First-principles data

Calculations on rhombohedral Ba3Nb2O8(0001)/tetragonal AgAlSe2(103) with r²SCAN+rVV10 with HSE06 band edges yield a valence band lineup (Ba3Nb2O8 measured from AgAlSe2) of -1.04 eV and a conduction band lineup (Ba3Nb2O8 measured from AgAlSe2) of 2.84 eV.
With r²SCAN+rVV10 with HSE06 band edges, we obtain for orthorhombic ScAlN2(010) [wurtzite (10-10)]/orthorhombic ZnSiN2(010), lattice match 2 a valence band lineup (ScAlN2 measured from ZnSiN2) of 0.299 eV and a conduction band lineup (ScAlN2 measured from ZnSiN2) of -0.371 eV.
Calculations on tetragonal SrWO4(101)/rhombohedral MoS2(0001) with r²SCAN+rVV10 with HSE06 band edges yield a valence band lineup (SrWO4 measured from MoS2) of -1.19 eV and a conduction band lineup (SrWO4 measured from MoS2) of 3.35 eV.
Calculations on cubic CaTe(100)/tetragonal SnO2(100) with r²SCAN+rVV10 with HSE06 band edges yield a valence band lineup (CaTe measured from SnO2) of 3.52 eV and a conduction band lineup (CaTe measured from SnO2) of 2.70 eV.
When the interface of SiO2 with LaAlO3 is measured, the valence band offset is 2.5 eV (LaAlO3's edge is the higher). Calculations on cubic LaAlO3(110)/SiO2(110) (I-42d) with r²SCAN+rVV10 with HSE06 band edges yield a valence band lineup (LaAlO3 measured from SiO2) of 1.99 eV and a conduction band lineup (LaAlO3 measured from SiO2) of -0.97 eV.
With r²SCAN+rVV10 with HSE06 band edges, we obtain for tetragonal AlInAs2(001) [zincblende (100)]/tetragonal InPS4(100) a valence band lineup (AlInAs2 measured from InPS4) of 2.01 eV and a conduction band lineup (AlInAs2 measured from InPS4) of -0.0556 eV.
Calculations on hexagonal AlN(11-20)/α-Cr2O3(01-12) with r²SCAN+rVV10 with HSE06 band edges yield a valence band lineup (AlN measured from Cr2O3) of 0.0195 eV and a conduction band lineup (AlN measured from Cr2O3) of 1.12 eV.
Calculations on cubic C(100)/tetragonal Ba3SiO5(001) with r²SCAN+rVV10 with HSE06 band edges yield a valence band lineup (C measured from Ba3SiO5) of 0.489 eV and a conduction band lineup (C measured from Ba3SiO5) of 0.854 eV.
Calculations on Cmcm InBr(110) on I41/a SrAu2O4(112) with r²SCAN+rVV10 with HSE06 band edges yield a valence band lineup (InBr measured from SrAu2O4) of 1.26 eV and a conduction band lineup (InBr measured from SrAu2O4) of -0.57 eV.
Calculations on tetragonal SrWO4(001)/cubic GaAs(100) with r²SCAN+rVV10 with HSE06 band edges yield a valence band lineup (SrWO4 measured from GaAs) of -4.41 eV and a conduction band lineup (SrWO4 measured from GaAs) of 0.231 eV.
With r²SCAN+rVV10 with HSE06 band edges, we obtain for P4/nmm LaOBr(001) on R3m GeTe(11-20) a valence band lineup (LaOBr measured from GeTe) of -2.89 eV and a conduction band lineup (LaOBr measured from GeTe) of 1.43 eV.
With r²SCAN+rVV10 with HSE06 band edges, we obtain for cubic GeTe(100)/rhombohedral LiRhO2(10-14) a valence band lineup (GeTe measured from LiRhO2) of 1.30 eV and a conduction band lineup (GeTe measured from LiRhO2) of -1.80 eV.